First-principles data

| Compound | Symmetry | System | Functional | Remark | Cleavage energy E$_{cl}$ [J m⁻²] |
|---|---|---|---|---|---|
| MnS$_{2}$O$_{6}$F$_{2}$ | P$\bar{3}$ | freestanding sheet, 1L nanosheet | LDA+U | - | 0.3 |
| ZrTi$_{2}$Te$_{6}$ (zirconium titanium telluride) | P$\bar{3}$1m | freestanding sheet, 1L nanosheet | rev-vdW-DF2 | doubtful: two programs disagree under rev-vdW-DF2 | 0.4 |
| ScSbS$_{3}$ | P2$_{1}$/m | freestanding sheet, 2L | r2SCAN+D3(BJ) | - | 0.3 |
| SrI$_{2}$ (strontium iodide) | R$\bar{3}$m | freestanding sheet, 1L nanosheet | rVV10 | - | 0.2 |